Calculated properties

When Sn₃PbCs₄Cl₁₂ (space group Im3̄m) is calculated with r2SCAN+rVV10 shifted to the HSE06 gap, the direct contribution to the absorption coefficient at 589 nm is 6.3 per μm and the ideal solar cell efficiency for a 0.5 μm thick absorber with direct absorption only is 30.9 %. When Pu₃PbTl₄O₁₂ (space group Im3̄m) is calculated with r2SCAN shifted to the HSE06 gap, the direct contribution to the absorption coefficient at 589 nm is 0.00 per μm and the ideal solar cell efficiency for a 0.5 μm thick absorber with direct absorption only is 17.0 %. When spinel hafnium(IV) nitride is calculated with r2SCAN shifted to the HSE06 gap, the direct contribution to the absorption coefficient at 589 nm is 0.083 per μm and the ideal solar cell efficiency for a 0.5 μm thick absorber with direct absorption only is 12.6 %. We ran r2SCAN shifted to the HSE06 gap on TiCd₆O₈ (space group Fm3̄m) and found that its direct contribution to the absorption coefficient at 589 nm is 0.0078 per μm and its ideal solar cell efficiency for a 0.5 μm thick absorber with direct absorption only is 6.0 %. We ran r2SCAN+U shifted to the HSE06 gap on UHg₂NaCl₆ (space group Fm3̄m) and found that its direct contribution to the absorption coefficient at 589 nm is 0.61 per μm and its ideal solar cell efficiency for a 0.5 μm thick absorber with direct absorption only is 23.5 %. We ran r2SCAN shifted to the HSE06 gap on OsScRa₂O₆ (space group Fm3̄m) and found that its direct contribution to the absorption coefficient at 589 nm is 0.25 per μm and its ideal solar cell efficiency for a 0.5 μm thick absorber with direct absorption only is 9.3 %. When IrTaSi (space group F4̄3m) is calculated with r2SCAN shifted to the HSE06 gap, the direct contribution to the absorption coefficient at 589 nm is 0.00 per μm and the ideal solar cell efficiency for a 0.5 μm thick absorber with direct absorption only is 10.0 %. We ran r2SCAN+U shifted to the HSE06 gap on FeSbF₄ (space group C2/m) and found that its direct contribution to the absorption coefficient at 589 nm is 2.4 per μm.